Compound, Symmetry, Functional, Result
Zn2Nb, "I4/mmm, tetragonal", HSE03, unit cell volume (6 atoms) 92.74 Å³
ThSbTe, I4/mmm, r²SCAN+rVV10, unit cell volume (Z = 4) 357.0 Å³